compound & symmetry & case & method & energy in RPBE above the mixture of its competing phases [meV per atom] \\
\hline
palmierite-type Ba3Nb2O8 & R-3m, #166 & compare: mixture & RPBE against the same mixture & -49 \\
BaMo3Te3 & P63/m, #176 & compare: mixture & RPBE against the same mixture & 100 \\
LiSn3 & F-43m, #216 & compare: mixture & RPBE against the same mixture & 53 \\
SrInGaO4 & Pnma, #62 & compare: mixture & RPBE against the same mixture & -26 \\
SrPr3Ni4 & P21/m, #11 & compare: mixture & RPBE against the same mixture relaxed again & 45 \\
SrIn3 & P63/mmc, #194 & compare: mixture & RPBE against the same mixture & 11 \\
SiPN3 & Cc & compare: mixture & RPBE against the same mixture & 13 \\
Fe3As2P4 & Pnnm, #58 & compare: mixture & RPBE against the same mixture & 57 \\
Li3(N3)Br2 & C2/m, #12 & compare: mixture & RPBE against the same mixture & 79 \\
SrCoSi3 & I4mm & compare: mixture & RPBE against the same mixture & 70 \\